Computed values

With DFT (r2SCAN), we obtain for WReCoB₂ [Imm2, No. 44] a unit cell volume (10 atoms) of 99.70 Å³.